First-principles data

CuNiTeO6 in P42nm, #102 was studied in r2SCAN+U, where its ΔEf equals -0.90 eV per atom.
a tetragonal AlInP2(100) [zincblende (110)]/tetragonal copper indium diselenide (110) heterostructure was studied in r2SCAN+rVV10 with dielectric-dependent hybrid r2SCAN band edges (remark: not checked against measurements), where its valence band offset (film relative to the substrate) equals -0.46 eV and its conduction band offset (film relative to the substrate) equals 1.13 eV.
Cs2Rb5Au3O2 in I4/mmm was studied in r2SCAN, where its average electron effective mass equals 0.58 mₑ.
intermetallic Ir3Zn2Ga2 in R-3m, #166 was studied in r2SCAN, where its iridium 5d occupation number per atom equals 8.3, its occupied Ir 5d band centre relative to EF equals -2.68 eV, its zinc 3d occupation number per atom equals 10, its occupied Zn 3d band centre relative to EF equals -7.04 eV, its gallium 4s occupation number per atom equals 1.2 and its occupied Ga 4s band centre relative to EF equals -7.45 eV.
Within r2SCAN, intermetallic Zr5MoRu4 in P4/mmm, #123 is found to have a 11 component of the elastic stiffness tensor in Voigt notation of 330 GPa, a 12 component of the elastic stiffness tensor in Voigt notation of 120 GPa, a 13 component of the elastic stiffness tensor in Voigt notation of 104 GPa, a 33 component of the elastic stiffness tensor in Voigt notation of 337 GPa, a 44 component of the elastic stiffness tensor in Voigt notation of 63.5 GPa and a 66 component of the elastic stiffness tensor in Voigt notation of 64.5 GPa.
Within r2SCAN+rVV10, the tantalum carbide (100)–1L tungsten disulfide interface is found to have a work of adhesion W_adh for rigid separation of 0.683 J/m2, an interlayer distance of 2.99 Å, a contact work function of 3.64 eV and a shift of the vacuum level caused by the 2D overlayer of 0.433 eV.
Within r2SCAN, CaB2C2 in I4/mcm (at 600 K) is found to have a percentage ratio of third-order to harmonic forces under classical thermal sampling of 17, a four-phonon share of heat-carrying phonon scattering in per cent of 12 and a percentage contribution of tunneling to thermal conductivity of 3.
Lu2Si2O7 in P43212, #96 was studied in r2SCAN, where its dimensionless Fröhlich coupling strength for electrons equals 2.01, its conduction-band polaron binding energy equals 143 meV, its effective mass of the electron polaron equals 0.71 mₑ and its effective LO phonon energy ħω_LO equals 69 meV.
Mobile electrons in ScAlO3 perovskite was studied in r2SCAN + SOC, where its thermopower S with 1e+18 carriers/cm³ at 600 K equals -799 μV/K, its thermopower S with 1e+19 carriers/cm³ at 600 K equals -600 μV/K, its thermopower S with 1e+20 carriers/cm³ at 600 K equals -402 μV/K and its thermopower S with 1e+21 carriers/cm³ at 600 K equals -207 μV/K.
the rubidium manganese zinc hydride RbMnZnH6 in P-6m2, #187 was studied in r2SCAN, where its Mn–H nearest-neighbor distance equals 1.62 Å, its Zn–H nearest-neighbor distance equals 1.84 Å and its Rb–H nearest-neighbor distance equals 2.89 Å.
Be at the B position in Ca3(BO3)2 in R-3c, #167 was studied in r2SCAN with HSE06 band edges (remark: further charges may be stable), where its PL FWHM (300 K, electron capture, initial charge 0) equals 0.80 eV.
Within r2SCAN+rVV10, Nb3Br7Cl in P3m1 is found to have an exfoliation energy normalised by in-plane area of 16.0 meV Å⁻², an exfoliation energy of 63 meV/atom, an electrostatic potential step across the monolayer of 0.27 eV and a net magnetisation M of the isolated layer of 1 μB per formula unit.
Within G0W0 from r2SCAN, Ba2ZnSbO6 in Fm-3m is found to have a G0W0/r2SCAN relative band narrowing at EF of 10 %, an occupied band width W_occ (G0W0 starting from r²SCAN) of 6.36 eV and a quasiparticle renormalization factor Z at EF from G₀W₀ on top of r²SCAN of 0.48.
Within r2SCAN+rVV10, the nickel iron aluminum sulfide NiFeAl2S5 in Pnma, #62 is found to have a largest atom-resolved magnetic moment of 3.34 Bohr magnetons, a Js of 0.00 T and a min(E_non-FM) − EFM of -122 meV per magnetic atom.
Ba2Mg3Ga2 in C2/m was studied in r2SCAN, where its 46 component of the elastic stiffness tensor in Voigt notation equals -1.4 GPa.
the titanium indium oxide Ti6In2O in Fm-3m, #225 was studied in r2SCAN, where its average Bader charge of Ti equals 0.78 e, its average Bader charge of In equals -1.56 e and its average Bader charge of O equals -1.54 e.
ScTiRh6 in P4/mmm was studied in r2SCAN, where its minimum Rh–Rh interatomic distance equals 2.68 Å, its Ti–Rh nearest-neighbor distance equals 2.68 Å and its Sc–Rh nearest-neighbor distance equals 2.73 Å.
HgNpCl3 in P-1 was studied in r2SCAN+rVV10, where its V/N equals 29.8 Å3/atom.
Within HSE06, TmFe2O4 in C2/m (remark: 4f levels left out) is found to have a calculated minimum direct band gap of 0.90 eV.
Within r2SCAN+U, the iron gallium oxide Fe2GaO4 in C2/c, #15 is found to have a G of 75.3 GPa, an elastic modulus (E) of 200 GPa, a Poisson ratio of 0.33, a density of 5.48 g/cm3, a bulk modulus of 196 GPa and a universal anisotropy index A^U of 0.15.
Within r2SCAN with HSE06 band edges, La on Sc's site in La2ScAlO6 in P21/c (remark: further charges may be stable) is found to have a (+/0) thermodynamic transition level above the valence band edge of 0.80 eV and a (+/0) thermodynamic transition level below the conduction band edge of 5.11 eV.
Ti4AuGeC2 in P-6m2, #187 was studied in r2SCAN, where its G equals 86.8 GPa, its elastic modulus (E) equals 222 GPa, its Poisson ratio equals 0.28, its density equals 7.42 g/cm3, its bulk modulus equals 169 GPa and its universal anisotropy index A^U equals 0.12.
the calcium silicide Ca5Si3 in I4/mcm, #140 was studied in r2SCAN, where its product of resistivity and electron mean free path along the least favourable axis equals 160 ×10⁻¹⁶ Ω m².
Zr4SeS3 in I4mm was studied in HSE06 (remark: doubtful), where its mixing enthalpy with respect to P4/nmm ZrS and P4/nmm ZrSe equals 20.08 meV/atom.
the cesium iridium silver hydride Cs2IrAgH6 in P-3m1, #164 was studied in r2SCAN, where its DOS effective mass md* of the conduction band equals 2.0 mₑ, its NC (300 K) equals 7.1e+19 cm⁻³, its ΔE to next CB equals 1.00 eV, its valence-band hole effective mass equals 9.7 mₑ, its valence band DOS mass equals 24 mₑ and its VB effective density of states at room temperature equals 3e+21 cm⁻³.
A neutral Sc vacancy in Sc2Pt3Si2 in Pbam (Sc-rich) was studied in r2SCAN, where its energy of formation with atoms fixed at their unrelaxed positions equals 4.41 eV and its change in total magnetic moment equals 0.0 Bohr magnetons.
Within r2SCAN, intermetallic LaPt3Zn2 in P6/mmm, #191 is found to have a N(EF) with SOC of 0.40 per eV per atom and a cohesive energy including spin-orbit coupling of 4.61 eV per atom.
intermetallic Zr4AuZn5 in C2/m, #12 was studied in r2SCAN, where its mean Zr Bader volume equals 16.4 Å3, its mean Au Bader volume equals 24.2 Å3 and its mean Zn Bader volume equals 17.8 Å3.
R-Nb2O5 was studied in HSE06, where its calculated bandgap energy equals 3.73 eV. In experiments on Nb2O5 (U3O8 type), the band gap is 3.3 eV.
Within r2SCAN+rVV10, Er6CoBr10 in P-1 is found to have an averaged Er self-IFC of 130 N/m, an averaged Co self-IFC of 227 N/m and an averaged Br self-IFC of 60 N/m.
the manganese vanadium chloride MnVCl6 in P1, #1 was studied in HSE06, where its calculated bandgap energy equals 1.52 eV.
Within r2SCAN, the 193Ir Mössbauer spectrum of RuIr2Cu in P4/mmm is found to have an Ir IS vs. Ir metal of 0.44 mm/s.